Computed values

Au₃BiS₃ (R3c) | r2SCAN+D4 | total magnetic moment 0.00 μB/formula unit
Ni₁₂Co₅Fe (Cmmm) | r2SCAN+rVV10 | total magnetic moment 20.32 μB/formula unit
Co₅Ir₄ (I4/mmm) | AM05 | total magnetic moment 5.87 μB/formula unit
HgGe₂Si₂₀P₆H₆ (R3̄) | r²SCAN | total magnetic moment 0.00 μB/formula unit